First-principles data

Q: What does GGA-PBEsol give for TaTi$_5$ in P$\bar{1}$, no. 2?
A: The conventional cell volume is 100.7 Å³ and the number of formula units Z is 1.

Q: What does PET-OMAD-S (machine-learned potential) give for MgCdAs4 in F222?
A: The unit cell volume is 581.4 Å³ and the number of formula units Z is 4.

Q: What does r²SCAN give for Ge$_3$Ru$_6$SiZn$_2$ in I4mm, no. 107?
A: The cell volume V is 319.7 Å³ and the number of atoms in the cell is 24.

Q: What does PET-OMAD-S (machine-learned potential) give for InLi$_3$ in I4/mmm, no. 139?
A: The volume of the unit cell (8 atoms) is 140.6 Å³.

Q: What does r²SCAN give for HfNi$_3$ in Pm$\bar{3}$m, no. 221?
A: The conventional cell volume is 50.44 Å³, the number of formula units Z is 1 and the volume per atom is 12.61 Å³.

Q: What does GAM give for MnO$_6$PdSr$_4$ in C2/m, no. 12 (remark: doubtful)?
A: The unit cell volume is 383.0 Å³, the number of formula units Z is 2 and the volume per atom is 15.96 Å³.

Q: What does r2SCAN+rVV10 give for BCsK$_2$N$_2$ in I4/mmm, no. 139?
A: The cell volume is 247.6 Å³, the number of atoms in the cell is 12 and the volume per atom is 20.63 Å³.

Q: What does GGA-PBE give for NbSi$_4$Ti in F222, no. 22?
A: The unit-cell volume (24 atoms) is 347.8 Å³.